Ca2Fe6O11 in No. 166
functional: r2SCAN, by a search for non-collinear orders
net moment μ_net with unconstrained spin directions: 0.00 μB per formula unit

FeNa2O3Rb in No. 62
functional: r2SCAN+U, by a search for non-collinear orders
net moment μ_net with unconstrained spin directions: 0.00 μB per formula unit